Calculated properties

Q: What does r2SCAN+rVV10 give for C$_{13}$H$_{14}$CoN$_2$O$_8$S$_2$ (space group P$\bar{1}$)?
A: The average Bader charge of N is -1.34 e, the average Bader charge of H is 0.26 e, the average Bader charge of Co is 1.44 e, the average Bader charge of C is 0.13 e, the average Bader charge of O is -1.37 e and the average Bader charge of S is 3.42 e.

Q: What does r2SCAN give for KAg$_2$TaSe$_4$ (space group Ama2)?
A: The electronic band gap at the r2SCAN level without SOC is 1.89 eV.

Task: estimate the HSE06 result for a Si monovacancy in zinc blende SiC (remark: v_Si can rearrange into a lower defect).
Answer: (-/0) thermodynamic transition level above the valence band edge 1.39 eV and (-/0) thermodynamic transition level below the conduction band edge 0.84 eV

Q: What does HSE06 give for AuAlS$_2$ (space group R$\bar{3}$m)?
A: The heat of formation is -0.83 eV atom⁻¹.

Task: estimate the r2SCAN result for Pd$_2$PtC$_2$ (space group C2).
Answer: heat of formation 0.76 eV atom⁻¹

Task: estimate the r2SCAN+rVV10 result for RbTl$_2$NbO$_4$ (space group Pmn2$_1$).
Answer: distance to the convex hull 60 meV/atom, E$_{coh}$ per atom 4.89 eV atom⁻¹, theoretical density 6.19 g cm⁻³ and E$_{form}$ (SOC) -1.888 eV atom⁻¹

Task: estimate the dielectric-dependent PBE0 result for Zr$_x$Sn$_{1-x}$O$_2$ (x = 0.9) on a 4H-SiC substrate (remark: a learned potential made the glass).
Answer: theoretical dielectric film band gap (E$_g$) 5.152 eV

Task: estimate the r2SCAN+U result for MgMn$_2$Ge$_4$O$_{12}$ (space group C2).
Answer: modulus of elasticity in shear 53.9 GPa, Young's modulus E 140 GPa, transverse contraction ratio 0.30, theoretical density 4.50 g cm⁻³, bulk modulus under hydrostatic loading 114 GPa and A^U 0.18

Task: estimate the r2SCAN+rVV10 result for AgIn$_2$Po$_3$I (space group Cm).
Answer: occupied Po 6p band centre relative to the VBM -2.48 eV, iodine 5p occupation number per atom 5.3 and occupied I 5p band centre relative to the VBM -2.94 eV

Task: estimate the r2SCAN result for Mg$_2$Rh$_3$Ga$_2$ (space group C2/m).
Answer: atomic volume 15.4 Å3/atom

Task: estimate the r2SCAN result for PdSb2O6 (space group P-31m).
Answer: modulus of elasticity in shear 64.8 GPa, Young's modulus E 169 GPa, transverse contraction ratio 0.30, theoretical density 6.69 g cm⁻³, bulk modulus under hydrostatic loading 127 GPa and A^U 0.57

Q: What does r2SCAN give for Ac$_3$Pa$_2$N$_5$S$_2$ (space group I4/mmm)?
A: The conduction-band effective mass is 0.46 m_0.